Mg$_2$Ge$_3$O$_8$ in C2/m by r2SCAN → mean CLTE (100 K) 1.5 ppm/K, mean CLTE (200 K) 4.5 ppm/K, mean CLTE (300 K) 6.4 ppm/K, mean CLTE (400 K) 7.4 ppm/K, mean CLTE (500 K) 7.9 ppm/K, mean CLTE (700 K) 8.4 ppm/K